First-principles data

crystal  symmetry  system  functional  remark  result
monoclinic Ca2GeSe4  P21, #4  -  r²SCAN+rVV10  -  me* along b 0.47 m_e; electron effective mass at 3° from the c axis 0.54 m_e; electron effective mass at 3° from the normal to the bc plane 1.6 m_e
a-Ta-Si-Ti-O (cation ratio Ta:Si:Ti = 72:21:7)  -  -  r²SCAN+rVV10  a learned potential made the glass  specific heat capacity in the harmonic approximation at 500 K 0.406 J g⁻¹ K⁻¹; specific heat capacity in the harmonic approximation at 600 K 0.424 J g⁻¹ K⁻¹
Mn3(P2O7)2  P-1  -  r²SCAN+U  has imaginary modes; without LO-TO splitting  highest phonon wavenumber at q = 0 (without LO–TO splitting) 1201 cm^-1
tetragonal Sr2NiZn3Ga4  P-4m2, #115  -  DFT-r2SCAN  -  average net Bader charge per Sr atom 1.37 e; average net Bader charge per Ni atom -0.48 e; average net Bader charge per Zn atom -0.30 e; average net Bader charge per Ga atom -0.33 e
wurtzstannite Cu2ZnSiSe4  -  electrons as charge carriers  r²SCAN + SOC  -  Seebeck coefficient α for a doping density of 1e+18/cm³ at 300 K -247 μV K⁻¹; Seebeck coefficient α for a doping density of 1e+19/cm³ at 300 K -91 μV K⁻¹; Seebeck coefficient α for a doping density of 1e+20/cm³ at 300 K -34 μV K⁻¹
monoclinic Co2ZnB  C2/m, #12  -  DFT-r2SCAN  -  absolute value of the nuclear quadrupole coupling constant of boron 0.361 MHz; highest B NQR frequency 0.181 MHz
hexagonal Ta2Ni3Si  P63/mmc, #194  -  DFT-PBEsol  -  shear modulus μ 125 GPa; modulus of elasticity 320 GPa
Sr3BiN(110) (Pm-3m) grown on CdS(110) (F-43m)  -  -  r²SCAN+rVV10  -  work of separation (WoS) 1.24 J/m^2; shortest nearest-neighbour distance across the interface 2.22 angstrom; interface dipole potential -3.07 eV